Simulation summary

When Ga2MgN4Sn [Pmn21] (wavelength: 248) is calculated with DFT-HSE06, the refractive index at 248 nm on HSE06's bands is 2.53 and the birefringence at 248 nm on HSE06's bands is 0.050.